formula & space group & method & remark & result \\
\hline
Sr2Ca6Ni & Fm-3m & DFT-r2SCAN & - & plasma frequency ωp 3.01 eV; rms Fermi velocity ⟨v_F²⟩^(1/2) 4.92 ×10⁵ m/s; ρλ 27.7 ×10⁻¹⁶ Ω m²; transport spin polarization 7 % \\
CdSi3 electrode on a-Al2O3 & - & r2SCAN with HSE06 band edges & a learned potential made the glass; doubtful & EF − Ev at the interface 4.298 eV \\